First-principles data

PtSe2 [Fd-3m] by GFN1-xTB (tight binding) → cell volume 1063 Å³, number of formula units Z 16
Li3PS2Se2 [Fmm2] by PBE (remark: doubtful: the cell's symmetry or starting geometry may have kept it from a lower structure) → volume of the unit cell 696.0 Å³, number of formula units Z 4
K4NaBi11Fe12O38 [F-43m] by HSE06+D3 → unit cell volume (264 atoms) 3767 Å³
TaWMoP3 [P3m1] by r2SCAN → unit cell volume (Z = 1) 89.13 Å³, volume per atom 14.86 Å³
NaAsF6 [Fm-3m] by PET-OMAD-S (machine-learned potential) → volume of the unit cell (Z = 4) 548.6 Å³
NaCdAs [F-43m] by AM05 → unit cell volume (Z = 4) 279.8 Å³, volume per atom 23.32 Å³
PdAlTe2 [P-3m1] by r2SCAN+rVV10 → cell volume 222.4 Å³, number of formula units Z 2, volume per atom 27.80 Å³
NaBaRhH6 [F-43m] by r2SCAN → conventional cell volume (36 atoms) 469.8 Å³
K3LuBr6 [R3] by SevenNet-l3i5 (machine-learned potential) → unit cell volume (hexagonal axes) 1171 Å³, number of formula units Z 3
CdHg2SSe2 [Cmc21] by PBEsol → unit cell volume 657.6 Å³, number of formula units Z 4
InGaZnO4 [R3m] by PBE → volume of the conventional unit cell (hexagonal axes, 21 atoms) 258.4 Å³
PaOI3 [C2/m] by r2SCAN+rVV10 → volume of the conventional unit cell 695.6 Å³, number of formula units Z 4, volume per atom 34.78 Å³
Al6Sb5Bi [P-4m2] by PBE → unit cell volume 367.6 Å³, number of atoms in the cell 12
ordered Hf1.5Zr0.5Pd [P4mm] by r2SCAN → volume of the unit cell (6 atoms) 116.8 Å³
Y4Sb2S3 [P-43m] by PET-OMat-S+D3(BJ) (machine-learned potential) → conventional cell volume 296.0 Å³, number of formula units Z 1
Pd by EAM (force field) → unit-cell volume (4 atoms) 58.88 Å³, volume per atom 14.72 Å³
In3P2As [Pm] by PET-OMat-S (machine-learned potential) → unit-cell volume 329.7 Å³, number of atoms in the cell 12
AgGaSe2O8 [C2/m] by PBEsol → unit cell volume (24 atoms) 322.8 Å³, volume per atom 13.45 Å³
ordered Cd0.75Zn0.25 [Pm-3m] by AM05 → unit cell volume 76.73 Å³, number of atoms in the cell 4
TaVGe2Si2 [Amm2] by PBEsol → unit cell volume (Z = 2) 172.3 Å³, volume per atom 14.36 Å³
Cr5Ge3 [I4/mcm] by HSE06 → unit-cell volume (Z = 4) 505.0 Å³, volume per atom 15.78 Å³
La3Bi6Sb2As [C2/m] by PBEsol → volume of the conventional unit cell 685.2 Å³, number of atoms in the cell 24
Ta5Pd [Cmmm] by r2SCAN → cell volume V (Z = 2) 209.5 Å³, volume per atom 17.46 Å³
La2FeVO6 [P21/c] by r2SCAN+U → conventional cell volume 243.6 Å³, number of atoms in the cell 20